Computed values

compound	space group	case	method	median free path ℓ of the phonons that carry heat [nm]	κ-weighted median phonon speed [km/s]	median relaxation time τ of the heat carriers [ps]
LaBiSe3	P21/m, monoclinic	600 K	r²SCAN+rVV10	8.3	1.6	4.6
La2ScAlO6	P21/c, monoclinic	300 K	r2SCAN	36	3.2	11
calcite-type InBO3	R-3c	at 300 K	r2SCAN	54	3.3	13
MgInCrO4	P4122, tetragonal	300 K	r²SCAN+U	150	3.7	36
Sc2O3	R-3c, rhombohedral	600 K	r2SCAN	19	4.5	3.9
Cs3W2Cl9	P63/mmc	at 300 K	r²SCAN+U+rVV10	17	1.4	10
In2SiTe	I-42d, tetragonal	300 K	r²SCAN+rVV10	100	1.7	55
Sr2MgPtO6	R-3, rhombohedral	300 K	r2SCAN	3.1	2.0	1.7
3R-MoSe2	R3m, rhombohedral	600 K	r²SCAN+rVV10	59	2.9	15
chalcopyrite-type BeSiP2	-	600 K	r2SCAN	240	4.7	43
YScS3	Pnma, orthorhombic	300 K	r2SCAN	10	2.4	4.3
Mg4B6O12S	I-43m, cubic	300 K	r2SCAN	130	4.7	24